Calculated properties

crystal & space group & functional & Λ$_{50}$ at 300 K (phonon BTE, r2SCAN) [nm] & 4-phonon to total scattering rate ratio for heat-carrying modes (phonon BTE, r2SCAN, 300 K) [%] \\
\hline
CuC$_4$N$_2$H$_4$Cl$_2$ & C2/m & r2SCAN+rVV10 & 9.1 & 29.2 \\